Calculated properties

r²SCAN gives tetragonal Zr2MnAg (space group P4/mmm) a size of the Mn NMR quadrupolar coupling CQ of 14.5 MHz, a highest NQR transition frequency for Mn of 4.35 MHz, a principal component of the electric field gradient at the silver site of -6.96 ×10²¹ V/m² and an EFG asymmetry parameter η at the Ag site of 0.00. r²SCAN gives tetragonal MoNi6Al (space group P4/mmm) a size of the Al NMR quadrupolar coupling CQ of 0.160 MHz and a highest NQR transition frequency for Al of 0.048 MHz. r²SCAN predicts that Ca2Ir3PdGa4 (space group P-4m2) has a size of the Pd NMR quadrupolar coupling CQ of 169 MHz and a highest NQR transition frequency for Pd of 50.8 MHz. r²SCAN predicts that V2Pd6Cu (space group Fmmm) has a size of the Cu NMR quadrupolar coupling CQ of 12.3 MHz and a highest NQR transition frequency for Cu of 6.20 MHz. r²SCAN+rVV10 predicts that tetragonal Ba4ZnBi4 (space group P4_2/nmc) has a size of the Zn NMR quadrupolar coupling CQ of 2.21 MHz, a highest NQR transition frequency for Zn of 0.664 MHz, a principal component of the electric field gradient at the bismuth site of -27.9 ×10²¹ V/m², an EFG asymmetry parameter η at the Bi site of 0.85, a size of the Bi NMR quadrupolar coupling CQ of 284 MHz and a highest NQR transition frequency for Bi of 44.5 MHz. r²SCAN+rVV10 gives Ba2BrCl3 (space group P-4m2) a size of the Br NMR quadrupolar coupling CQ of 5.99 MHz and a highest NQR transition frequency for Br of 3.00 MHz. r²SCAN gives TiMo2 (space group Fmmm) a size of the Mo NMR quadrupolar coupling CQ of 1.01 MHz and a highest NQR transition frequency for Mo of 0.304 MHz. r²SCAN predicts that Zr5Ni4Al (space group P4/m) has a size of the Al NMR quadrupolar coupling CQ of 2.60 MHz and a highest NQR transition frequency for Al of 0.781 MHz. r²SCAN+rVV10 gives Cs4GeBr6 (space group R-3c) a size of the Br NMR quadrupolar coupling CQ of 111 MHz and a highest NQR transition frequency for Br of 55.7 MHz. r²SCAN gives monoclinic K2TiF8 (space group C2/m) a size of the Ti NMR quadrupolar coupling CQ of 11.2 MHz and a highest NQR transition frequency for Ti of 2.38 MHz. r²SCAN+rVV10 predicts that monoclinic CuInZrTe3 (space group P2_1/m) has a size of the In NMR quadrupolar coupling CQ of 85.9 MHz, a highest NQR transition frequency for In of 14.3 MHz, a principal component of the electric field gradient at the zirconium site of -2.87 ×10²¹ V/m², an EFG asymmetry parameter η at the Zr site of 0.07, a size of the Zr NMR quadrupolar coupling CQ of 12.2 MHz and a highest NQR transition frequency for Zr of 3.65 MHz. r²SCAN gives rhombohedral KBe2(BO3)F2 (space group R-3c) a size of the Be NMR quadrupolar coupling CQ of 0.239 MHz, a highest NQR transition frequency for Be of 0.120 MHz, a principal component of the electric field gradient at the boron site of 2.64 ×10²¹ V/m², an EFG asymmetry parameter η at the B site of 0.00, a size of the B NMR quadrupolar coupling CQ of 2.59 MHz and a highest NQR transition frequency for B of 1.29 MHz. r²SCAN+rVV10 gives AlNSCl3 (space group P21/c) a size of the N NMR quadrupolar coupling CQ of 2.69 MHz, a highest NQR transition frequency for N of 2.09 MHz, a principal component of the electric field gradient at the sulfur site of 21.0 ×10²¹ V/m², an EFG asymmetry parameter η at the S site of 0.79, a size of the S NMR quadrupolar coupling CQ of 35.2 MHz and a highest NQR transition frequency for S of 19.3 MHz. r²SCAN gives KGaOS (space group Pmc21) a size of the Ga NMR quadrupolar coupling CQ of 21.7 MHz, a highest NQR transition frequency for Ga of 10.9 MHz, a principal component of the electric field gradient at the oxygen site of 10.5 ×10²¹ V/m², an EFG asymmetry parameter η at the O site of 0.42, a size of the O NMR quadrupolar coupling CQ of 6.52 MHz and a highest NQR transition frequency for O of 1.89 MHz. r²SCAN gives trigonal AgWAsO6 (space group P-31c) a size of the As NMR quadrupolar coupling CQ of 5.20 MHz, a highest NQR transition frequency for As of 2.60 MHz, a principal component of the electric field gradient at the oxygen site of 7.30 ×10²¹ V/m², an EFG asymmetry parameter η at the O site of 0.58, a size of the O NMR quadrupolar coupling CQ of 4.52 MHz and a highest NQR transition frequency for O of 1.28 MHz. r²SCAN gives LiMg2OsH7 (space group P63/mmc) a size of the Mg NMR quadrupolar coupling CQ of 1.87 MHz and a highest NQR transition frequency for Mg of 0.561 MHz.